Formula; Space group; Theory; Result
MoTeO6; R-3; r2SCAN+U; cell volume V (hexagonal axes, 24 atoms) 289.2 Å³
TiTaNi2Al4; Pmm2; HSE; cell volume (Z = 1) 114.3 Å³
Ca2Rh3Co2B4; Fmmm; r2SCAN+rVV10; "unit cell volume (44 atoms) 550.3 Å³; volume per atom 12.51 Å³"
CoIr2S5; Pmn21; r2SCAN+rVV10; unit cell volume (32 atoms) 526.1 Å³
RbAg2RhF6; R-3; DFT-LDA; unit cell volume (hexagonal axes, 30 atoms) 452.9 Å³
Cs2PbSnF6; R3; r2SCAN+rVV10; unit cell volume (hexagonal axes, Z = 3) 642.3 Å³
HfZrS4; P2/m; r2SCAN+D3(BJ); "volume of the unit cell 134.6 Å³; number of formula units Z 1"
La2NiAl6Si4; R-3m; r²SCAN; "volume of the conventional unit cell (hexagonal axes) 785.1 Å³; number of atoms in the cell 39"
LiLaOTe; P4/nmm; r2SCAN+rVV10; "cell volume V 171.0 Å³; number of atoms in the cell 8"
ZnCdSi2P3As; P1; GGA-PBEsol; volume of the conventional unit cell (8 atoms) 163.3 Å³
GaAl3N4; P63mc; r²SCAN; "conventional cell volume 170.4 Å³; number of formula units Z 2"
InGaSe3; P63/mmc; MACE-MPA-0 (machine-learned potential); "unit cell volume (10 atoms) 255.9 Å³; volume per atom 25.59 Å³"
PbBi2Se4; R-3m; r2SCAN+rVV10; "unit cell volume (hexagonal axes) 608.8 Å³; number of atoms in the cell 21; volume per atom 28.99 Å³"
Zr3Cu; Pm-3m; EAM (force field); "conventional cell volume (4 atoms) 80.11 Å³; volume per atom 20.03 Å³"
Pd2Au2MoTe5; Cmcm; r2SCAN+rVV10; "unit cell volume (Z = 4) 913.6 Å³; volume per atom 22.84 Å³"
B2 PdAl; -; r²SCAN; unit cell volume (2 atoms) 28.42 Å³
Mg2Pb3S5; R-3m; optB86b-vdW; "conventional cell volume (hexagonal axes) 681.6 Å³; number of formula units Z 3"
SrPb3Cu2O6; C2; r²SCAN; "conventional cell volume 358.2 Å³; number of atoms in the cell 24"
MoSi2N4; P63/mmc; r²SCAN; "unit cell volume 146.2 Å³; number of formula units Z 2; volume per atom 10.44 Å³"
CoAg2Cu; R3m; r²SCAN; cell volume (hexagonal axes, 12 atoms) 173.5 Å³
Cu2GeS3; Imm2; PET-OMAD-S (machine-learned potential); "conventional cell volume (Z = 2) 215.1 Å³; volume per atom 17.93 Å³"
LaMgAg2In2; P-3m1; GGA-PBEsol; "conventional cell volume 137.9 Å³; number of formula units Z 1; volume per atom 22.98 Å³"
Y4SnAsS2; P2/m; HSE03; "unit-cell volume 193.8 Å³; number of formula units Z 1; volume per atom 24.22 Å³"
Y2Cd2AlGa; Amm2; r²SCAN; unit-cell volume (12 atoms) 271.4 Å³
L12 ZrPt3; Pm-3m; r²SCAN; "unit cell volume 65.17 Å³; number of formula units Z 1; volume per atom 16.29 Å³"
Lu2ZnIn; P4/mmm; r2SCAN+rVV10+SOC; "unit cell volume 88.59 Å³; number of formula units Z 1; volume per atom 22.15 Å³"
Pb2SnSSe2; Imm2; PET-MAD-S 1.6 (machine-learned potential); "cell volume 335.3 Å³; number of formula units Z 2"
Pb2Ti3O8; C2/m; HSE; "unit cell volume 368.9 Å³; number of atoms in the cell 26; volume per atom 14.19 Å³"
CaAuIn4; Cmcm; r²SCAN; "unit cell volume 589.2 Å³; number of atoms in the cell 24"
Sc3Ni2; P4/mbm; r2SCAN+rVV10; "volume of the unit cell 175.9 Å³; number of atoms in the cell 10"
LaRh2Sn2; P4/nmm; r²SCAN; "unit-cell volume 218.3 Å³; number of atoms in the cell 10"
HfWN2; P-6; LAK; "cell volume V (Z = 3) 141.3 Å³; volume per atom 11.77 Å³"